monolayer Bi2Se3 on Cd(10-10) by r2SCAN+rVV10 with HSE06 band edges (remark: this method failed a lab check: a barrier's change between two contacts, against spectra) -> hole injection barrier 1.759 eV
InZnCuBa (R3m, No. 160) by PBEsol (remark: without LO-TO splitting) -> ω_max(Γ) 186 1/cm
CoZr2 (I4/mmm, No. 139) by r2SCAN -> lowest ω_opt(Γ) (< 0 if imaginary) 143.9 1/cm
Cs2Cr(SO4)2·6H2O (P21/c), (10-2) surface, ending in H over O, half a plane of H, half a plane of H, H and O by r2SCAN+U -> γ_surf 0.19 J m⁻²
SnCu3La2 (Fmmm, No. 69) by r2SCAN -> n(Sn 5s) per atom summed over filled states 1.4, Sn 5s-band center vs. EF (occupied states) -7.41 eV, n(Sn 5p) per atom summed over filled states 3.2, Sn 5p-band center vs. EF (occupied states) -1.98 eV
C14H20N2O4 (C2/c, No. 15) by r2SCAN+rVV10 -> effective electron mass m*e (∥ [101]) 3.9 mₑ, conduction-band effective mass along b 8.8 mₑ, effective electron mass at 5° to the [10−1] direction 20 mₑ
Pt2Pd2Nb (C2/m, No. 12) by r2SCAN -> mean Nb Bader volume 12.2 Å3, mean Pd Bader volume 15.0 Å3, mean Pt Bader volume 17.5 Å3
C12H14O16Zn3 (P-1) by r2SCAN+rVV10 shifted to the HSE06 gap -> n∞ 1.62, ε_inf 2.62, index of refraction at 589 nm 1.63, birefringence in the long-wavelength limit 0.154, optical birefringence at 589 nm 0.162, V-number 63
C9H16B10O (P-1) by r2SCAN + spin-orbit coupling -> electronic band gap at the r2SCAN+SOC level 4.01 eV
FeSrOSe (Cmc21, No. 36) by r2SCAN -> hole effective mass along [100] 5.5 mₑ, m*h,b 50 mₑ
PbGeP2 (I-42d, No. 122) by MS1 -> 50th-percentile optical transition energy 2.479 eV
Ba6As3N (R-3) by r2SCAN+rVV10 -> VB1–VB2 splitting 0.03 eV